Crystal & Space group & Method & Largest spin moment within a sphere without 4f moments [μB] \\
\hline
Ba2DyCu4O8 & Cmmm & r2SCAN meta-GGA & 0.47 \\